Q: What does r2SCAN+rVV10 give for monoclinic Mg2Cd2Te3Se [#5]?
A: The net magnetic moment μ is 0.00 μ_B/atom.